Q: What does r2SCAN give for triclinic Ge4SeS3 (P-1, triclinic)?
A: The explicit (electron-phonon) part of the temperature derivative of the energy gap at room temperature is -0.24 meV/K, the zero-point vibrational correction to the bandgap without lattice expansion is -66 meV and the phonon-induced band gap shift at room temperature (fixed lattice, including zero-point motion) is -110 meV.